With HSEsol, we obtain for Li4BaSrTe4 in P2/m a magnetic moment per formula unit of 0.00 μB.
Calculations on LaMg4Ni2 in P4_2/mnm with DFT (r2SCAN) yield a net moment per formula unit of 0.00 μB.
With DFT (PBEsol), we obtain for Sc3Co4Sn in R-3m (remark: the magnetic order is undecided) a total magnetic moment of 0.99 μB/formula unit.
With DFT (r2SCAN), we obtain for Cr4AgZnTe4Se4 in Imm2 (remark: another spin order may be lower) a total spin moment of 11.41 μB/formula unit.
With r2SCAN+U, we obtain for Li4CeCu3F12 in Im-3 a total magnetic moment per formula unit of 3.0 μ_B.
With DFT (r2SCAN), we obtain for CoO in P42/mmc (remark: doubtful: it relaxed to a cell whose proportions differ from the given one's by over 8%; other calculations of this phase find no net moment) a total spin moment of 1.00 μB/formula unit.
Calculations on CoMn3N4 in I-42m with DFT (r2SCAN) yield a net moment of 7.99 μB/formula unit.
Calculations on KDP-type ammonium dihydrogen arsenate with hybrid DFT (HSE06) yield a total magnetic moment per formula unit of 0.00 μ_B.
With PBE+U, we obtain for RbCoNiF6 in Imma a magnetic moment per formula unit of 2.00 μB.
With r2SCAN+rVV10, we obtain for Cs3CeY2S6 in C2/m a M_tot of 1.00 μB per formula unit.
Calculations on AgCrTe2 in R-3m with r2SCAN-L (remark: other calculations of this phase find no net moment) yield a total magnetic moment of 3.00 μB per formula unit.
With DFT (r2SCAN), we obtain for MgIn2S4 in Fd-3m a magnetic moment of 0.00 μB per formula unit.